Simulation summary

r2SCAN+rVV10 run on MnPtTe4 (C2/m) (remark: metallic, and in good metals electrons carry most of the heat) finished: bulk over shear modulus = 1.90, longitudinal sound speed = 3.11 km/s, transverse sound speed = 1.73 km/s, mean sound speed = 1.93 km/s, Debye temperature = 194 K, minimum lattice thermal conductivity = 0.42 W/(m K)